1. Fe$_{4}$CuPd$_{2}$Ni [P4/mmm]: PBEsol cell volume V (Z = 1) 97.22 Å³
2. Ag3Sc2GeSe6 [C2/m]: r2SCAN cell volume V 520.8 Å³, number of atoms in the cell 24